Formula  Symmetry  Case  Theory  Thermoelectric power from AMSET for 10¹⁹ electrons/cm³ at 900 K [μV/K]  n-type PF_max at 900 K calculated with AMSET [μW/(cm K²)]  AMSET power factor at 900 K and optimal electron doping along the most favourable axis [μW/(cm K²)]  Best-to-worst-axis S²σ ratio at 900 K from AMSET, at the electron concentration that maximizes the best-axis S²σ  zT_max (n-type, 900 K, assumed κ_lat)
MgZnTeSe  P3m1, trigonal  temperature: 900, bands: hse06, carriers: electrons, doping: 19  AMSET without the carriers' screening of phonons (r2SCAN's bands fitted to HSE06's, with spin-orbit coupling)  -229  6.1  6.4  1.1  0.35